Computed values

Q: What does hybrid DFT (HSE06) give for orthorhombic PbSn3Ru2 (Fmm2)?
A: The volume of the conventional unit cell (Z = 4) is 474.5 Å³.

Q: What does DFT (r2SCAN) give for orthorhombic Cu2Ti (Cmcm)?
A: The volume of the unit cell is 156.7 Å³ and the number of formula units Z is 4.

Task: estimate the DFT (PBEsol) result for tetragonal RuNbV2 (P4/mmm).
Answer: unit cell volume 56.09 Å³ and number of formula units Z 1

Q: What does r2SCAN+rVV10 give for W2S5 (P3)?
A: The unit-cell volume is 797.6 Å³ and the number of formula units Z is 6.

Q: What does DFT (LDA) give for Ga4AlAs5 (I-4)?
A: The cell volume is 443.8 Å³ and the number of atoms in the cell is 20.

Task: estimate the MACE-MPA-0 (machine-learned potential) result for rhombohedral ZrGa2BaO6 (R32).
Answer: conventional cell volume (hexagonal axes) 363.6 Å³ and number of formula units Z 3

Q: What does DFT (PBE) give for orthorhombic ZnMgSe2 (Pmc21)?
A: The unit-cell volume is 202.3 Å³, the number of atoms in the cell is 8 and the volume per atom is 25.29 Å³.

Q: What does DFT (r2SCAN) give for tetragonal Al10Ni2ScHf (I4/mmm)?
A: The volume of the conventional unit cell is 446.4 Å³ and the number of atoms in the cell is 28.

Task: estimate the SevenNet-0+D3(BJ) (machine-learned potential) result for monoclinic C6H8N2 (P21/c).
Answer: volume of the conventional unit cell 271.6 Å³, number of formula units Z 2 and volume per atom 8.489 Å³

Q: What does MACE-MPA-0 (machine-learned potential) give for trigonal Ti2NbTaC2 (P3m1)?
A: The unit cell volume is 81.10 Å³ and the number of formula units Z is 1.

Task: estimate the optPBE-vdW result for BaCuGa3 (I4mm).
Answer: unit cell volume 222.7 Å³ and number of formula units Z 2

Task: estimate the hybrid DFT (HSE06) result for Lu2BiO3F3 (Imm2).
Answer: conventional cell volume (18 atoms) 243.0 Å³

Task: estimate the DFT (r2SCAN) result for tetragonal BeB2O4 (I-42d).
Answer: cell volume V (Z = 4) 183.4 Å³

Q: What does CHGNet 0.3.0 (machine-learned potential) give for rhombohedral OsNaO3 (R-3c)?
A: The unit-cell volume (hexagonal axes) is 335.9 Å³ and the number of atoms in the cell is 30.

Task: estimate the DFT (r2SCAN) result for monoclinic YSb3O9 (P21/m).
Answer: unit cell volume (26 atoms) 317.7 Å³ and volume per atom 12.22 Å³

Q: What does DFT (r2SCAN) give for tetragonal Al2Ni2PtRu (P4mm)?
A: The unit cell volume (Z = 1) is 75.71 Å³.